Computed values

antiperovskite tetrairon nitride (Fe4N) by DFT-r2SCAN => isochoric molar heat capacity at 50 K 23.0 J/(mol K), isochoric molar heat capacity at 100 K 58.0 J/(mol K), isochoric molar heat capacity at 200 K 90.0 J/(mol K), isochoric molar heat capacity at 298 K 104.0 J/(mol K), isochoric molar heat capacity at 600 K 118.0 J/(mol K), isochoric molar heat capacity at 1000 K 122.0 J/(mol K); vs experiment: heat capacity = 29.27 cal/(mol K) (298 K)
ZrAuAl2 in P4/mmm by DFT-r2SCAN => E above hull 33 meV/atom, cohesive energy (E_coh) 4.68 eV atom⁻¹, density of states at the Fermi level 0.39 per eV per atom, band-structure Sommerfeld coefficient γ_band 3.68 mJ/(mol K²), crystallographic density Dx 8.17 g/cm^3, E_form (SOC) -0.621 eV atom⁻¹
CaLa3In2 intermetallic in Pmma, No. 51 by DFT-r2SCAN => E above hull 3 meV/atom, cohesive energy (E_coh) 3.64 eV atom⁻¹, density of states at the Fermi level 0.36 per eV per atom, band-structure Sommerfeld coefficient γ_band 5.04 mJ/(mol K²), crystallographic density Dx 5.80 g/cm^3
PdPt2Te3Se3 in R3, No. 146 by PBEsol+DMFT => Sommerfeld coefficient γ 9.261 mJ/(mol K²)
InPu2F8 (indium plutonium fluoride) in Cm, No. 8 by DFT-r2SCAN => E above hull 95 meV/atom, cohesive energy (E_coh) 5.08 eV atom⁻¹, density of states at the Fermi level 0.79 per eV per atom, band-structure Sommerfeld coefficient γ_band 20.4 mJ/(mol K²), crystallographic density Dx 7.25 g/cm^3, E_form (SOC) -3.638 eV atom⁻¹
WMoAgAl9 intermetallic in P312, No. 149 by PBEsol+DMFT => Sommerfeld coefficient γ 17.52 mJ/(mol K²)
RbFe2S3 in Cmcm by DFT-r2SCAN => 50 K vibrational entropy 31.8 J/(mol K), 100 K vibrational entropy 77.4 J/(mol K), 200 K vibrational entropy 150.0 J/(mol K), 298 K vibrational entropy 202.2 J/(mol K), 600 K vibrational entropy 301.2 J/(mol K), 1000 K vibrational entropy 376.2 J/(mol K)
BaMn2N3 (barium manganese nitride) in Cmcm, No. 63 by DFT-r2SCAN => E above hull 144 meV/atom, cohesive energy (E_coh) 4.41 eV atom⁻¹, density of states at the Fermi level 0.27 per eV per atom, band-structure Sommerfeld coefficient γ_band 3.78 mJ/(mol K²), crystallographic density Dx 5.15 g/cm^3